Ba3Ru(CN)3 [P6_3/m, no. 176] was studied in r²SCAN, where its imaginary part of the interband dielectric function at 0.5 eV equals 0.01, its imaginary part of the interband dielectric function at 0.75 eV equals 0.13, its imaginary part of the interband dielectric function at 1 eV equals 0.57, its imaginary part of the interband dielectric function at 1.25 eV equals 1.2, its imaginary part of the interband dielectric function at 1.5 eV equals 2.7 and its imaginary part of the interband dielectric function at 2 eV equals 5.3. a-Se53Ge25Te14Si8 was studied in r2SCAN+rVV10 (remark: a learned potential made the glass), where its average Born effective charge of Ge equals 2.30 e, its average Born effective charge of Se equals -1.35 e, its average Born effective charge of Si equals 2.39 e and its average Born effective charge of Te equals -0.40 e. a-SiO2-ZnO-TiO2 (molar ratio 63:19:18) was studied in r2SCAN+rVV10 (remark: a learned potential made the glass; this method failed its lab check; its conductivities tend to be low), where its κ_AF at 300 K equals 0.774 W/m-K and its thermal diffusivity α at 300 K equals 0.404 mm²/s. Within r²SCAN, Ti2Mo5 [R-3m, no. 166] is found to have a resistivity–mean free path product along the worst axis of 9.81 ×10⁻¹⁶ Ω m². Within PBEsol+DMFT, the (001) surface of TiNi2Cu [Pmmn] (4.4 Å film) is found to have a calculated bandgap of 0.00 eV. Within r²SCAN, Ni2Pt [P-1, no. 2] is found to have a calculated fundamental gap including spin–orbit effects of 0.00 eV. Within r2SCAN+DMFT at 600 K, ZnFe3N4 [P-43m, no. 215] (double counting: following, bands: r2scan, kelvin: 600) is found to have a spectral weight on magnetic ions normalised to the total at the poorer edge of the DMFT energy gap, assigned 0 if there is no gap or a broad band sets it of 0.00 %. Within HSE06, BaCrF6 [Fm-3m, no. 225] (spins up-up-down) (remark: doubtful: the run may have ended in a false, metastable or unconverged electronic or spin state) is found to have a calculated bandgap of 0.00 eV. GaTi5S8 [C2/m, no. 12] was studied in HSE06, where its size of the largest magnetic moment inside any titanium atomic sphere equals 0.67 μ_B. BaCuPd2F8 [P-1, no. 2] was studied in r²SCAN, where its modulus of rigidity equals 17.9 GPa, its elastic modulus equals 48.1 GPa, its Poisson's ratio ν equals 0.34, its ρ equals 5.26 g/cm3, its bulk modulus equals 41.2 GPa and its universal anisotropic index equals 3.1. C8H9NO6 [Pc, no. 7] was studied in r2SCAN+rVV10 shifted to the HSE06 gap, where its photon energy at which the direct absorption coefficient reaches 1 μm⁻¹ equals 5.37 eV, its calculated energy difference ΔE (absorption onset minus band gap) equals 0.27 eV, its photon energy at which the direct absorption coefficient reaches 10 μm⁻¹ equals 5.56 eV, its α_dir(589 nm) equals 0.00 per μm and its ideal solar conversion efficiency of a 0.5 micron thick PV cell without phonon-assisted absorption equals 0.0 %. Within HSE06+BSE, Sr2GaNbO6 [I4/m, no. 87] is found to have a binding energy of the first direct exciton of 0.869 eV and a real part of the complex refractive index at 589 nm with excitonic effects of 2.204. Within HSE06 + spin-orbit coupling, electrons in CuCd2GaS4 [Cm] is found to have a 900 K Seebeck coefficient when doped to 1e+18 carriers per cubic centimeter of -435 uV/K, a 900 K Seebeck coefficient when doped to 1e+19 carriers per cubic centimeter of -245 uV/K and a 900 K Seebeck coefficient when doped to 1e+20 carriers per cubic centimeter of -98 uV/K. In the lab, NiSn (phase not stated) shows a formation enthalpy of -62.7 kJ/mol (298 K). NiSn [C2/m, no. 12] was studied in r²SCAN, where its ΔE_f equals -0.19 eV per atom. Within PBEsol, Ta2AlWN2 [P2_1/m, no. 11] is found to have a calculated bandgap of 0.00 eV. In experiments on In0.25Ga0.75As (alloy, F-43m), the band gap is 1.18 eV (film, strained on GaAs, optical measurement). luzonite-type InGa3As4 was studied in GW (G₀W₀@r2SCAN), where its calculated bandgap equals 1.04 eV. Within HSE06+BSE, C4Cl3CoO4Si [R3, no. 146] (at 4.5 GPa) is found to have an energy of the first bright exciton of 3.428 eV and a real part of the complex refractive index at 589 nm with excitonic effects of 1.987. Within r²SCAN, Pt5Ge2 [C2/c, no. 15] is found to have a density of states at the Fermi level of 0.39 per eV per atom. Y3Ni2In3 [P-62m] was studied in r²SCAN, where its R(450 nm) equals 48 %, its R(550 nm) equals 53 %, its R(633 nm) equals 55 % and its R(650 nm) equals 57 %. Free carriers (electrons) in Ca2HfZrO6 [P2_1/c, no. 14] was studied in r2SCAN + spin-orbit coupling, where its highest power factor normalised by the relaxation time at 300 K equals 13 ×10¹⁰ W/(m K² s), its highest power factor normalised by the relaxation time at 600 K equals 39 ×10¹⁰ W/(m K² s) and its highest power factor normalised by the relaxation time at 900 K equals 63 ×10¹⁰ W/(m K² s). Nd2ScRhO6 [P21/c] was studied in r2SCAN shifted to the HSE06 gap (remark: 4f levels left out), where its photon energy at which the direct absorption coefficient reaches 1 μm⁻¹ equals 3.83 eV, its calculated energy difference ΔE (absorption onset minus band gap) equals 0.22 eV, its photon energy at which the direct absorption coefficient reaches 10 μm⁻¹ equals 4.35 eV, its α_dir(589 nm) equals 0.00 per μm and its ideal solar conversion efficiency of a 0.5 micron thick PV cell without phonon-assisted absorption equals 0.2 %. Within r²SCAN, In3AlAsSb3 [Cm] is found to have a ΔE_f of -0.27 eV per atom. Within r²SCAN, a chemically disordered alloy of Ga0.364Al0.636As [F-43m, no. 216] is found to have a heat of mixing of 3.0 meV/atom, a regular solution parameter Ω of 0.026 eV per shared site, a ρ of 4.27 g/cm3 and a relative volume of mixing ΔV_mix/V_Vegard of 0.0 %. AgCu2GaS4 [I-42m, no. 121] was studied in PBEsol+DMFT, where its largest paramagnetic-state d-shell local moment at long times equals 0.028 μ_B and its maximum equal-time d-shell moment equals 0.454 μ_B. YTh2B6C3 [P6/mmm] was studied in r²SCAN, where its DOS at E_F with SOC equals 0.23 per eV per atom. Within r2SCAN+rVV10 with HSE06 band edges, Im-3m Na(100) on Pm-3m BaZrO3(100) (remark: this method failed a lab check: a barrier's change between two metals on one substrate) is found to have an electron Schottky barrier of 0.153 eV and a hole Schottky barrier of 4.53 eV. NbCo3Ga2 [P4/mmm, no. 123] was studied in r²SCAN, where its ΔE_f equals -0.18 eV per atom. Pm6BiO12 [R-3] was studied in r²SCAN (remark: 4f levels left out), where its DOS at E_F with SOC equals 0.42 per eV per atom. Within r²SCAN, BaAg2S2 [P-3m1, no. 164] is found to have a V_zz at the S nucleus of -0.018 ×10²¹ V/m², an asymmetry parameter of the electric field gradient at S of 0.00, a S quadrupolar coupling magnitude of 0.030 MHz and a highest-frequency S NQR line of 0.015 MHz. La7Sb [Fm-3m, no. 225] was studied in r²SCAN, where its average partial charge on lanthanum by Bader partitioning equals 0.25 e and its average partial charge on antimony by Bader partitioning equals -1.77 e. In4S3 [Pnnm] was studied in HSE06 + spin-orbit coupling, where its intrinsic thermopower at 600 K with a scattering rate proportional to the density of states equals -651 uV/K and its intrinsic thermopower at 900 K with a scattering rate proportional to the density of states equals -498 uV/K. Within r2SCAN + spin-orbit coupling, p-type conduction in Ge3Si13 [P1, no. 1] (remark: The undoped crystal's own electrons and holes change the coefficient by 10 μV/K or more up to 10¹⁹ per cm³ at 900 K, and the second set's often at heavier doping and lower temperature too. Those values hang on the gap, and on giving electrons and holes the same relaxation time. r2SCAN usually makes a gap too narrow. HSE06 gives these bands a gap of 1.06 eV) is found to have a 600 K Seebeck coefficient when doped to 1e+18 carriers per cubic centimeter of 580 uV/K, a 600 K Seebeck coefficient when doped to 1e+19 carriers per cubic centimeter of 391 uV/K, a 600 K Seebeck coefficient when doped to 1e+20 carriers per cubic centimeter of 204 uV/K and a 600 K Seebeck coefficient when doped to 1e+21 carriers per cubic centimeter of 59 uV/K.